DFT results

Compound & Symmetry & Theory & Cell volume V (Z = 8) [Å³] \\
\hline
NbO$_{2}$ & No. 12 & DFT (LDA) & 305.0 \\